When Zn₃Al₂S₆ in R3 is calculated with MPB, on r2SCAN+rVV10 with the gap of HSE06, the shortest wavelength at which a waveguide's dispersion is anomalous is 642 nm.